Calculated properties

Task: estimate the DFT-r2SCAN result for TaMoRh6 in P4/mmm.
Answer: plasma frequency ωp 5.23 eV, rms band velocity at the Fermi level 5.15 ×10⁵ m/s, product of resistivity and mean free path 9.85 ×10⁻¹⁶ Ω m², ωp,min 5.01 eV, maximum Drude plasma frequency 5.33 eV and ρλ product along the best axis 9.58 ×10⁻¹⁶ Ω m²

Task: estimate the r2SCAN+rVV10 result for C11H8AgN3O3S in P-1, triclinic.
Answer: electron DOS effective mass 8.7 m₀, effective density of states in the conduction band at room temperature 6.4e+20 per cm³, energy separation to the next conduction band 0.11 eV, DOS effective mass m*_DOS (holes) 17 m₀, valence-band effective DOS at room temperature 1.8e+21 per cm³ and energy separation between the two highest valence bands 0.20 eV

Q: What does DFT-PBEsol give for AuGaS2 in P42/m, tetragonal (fixed AuAlS2 cell)?
A: The lowest optical-branch frequency at the BZ center (negative for an imaginary mode) is 48.41 cm⁻¹, the mean high-frequency relative permittivity is 5.345, the orientationally averaged refractive index in the long-wavelength limit is 2.312 and the double refraction (ne − no) is 0.158.

Q: What does DFT-HSE06 give for a slab cut parallel to the (101) plane of Rh5Zn (~10 Å thick ({331} of the parent cubic lattice), outermost Rh replaced by Pt)?
A: The calculated VBM–CBM gap is 0.00 eV.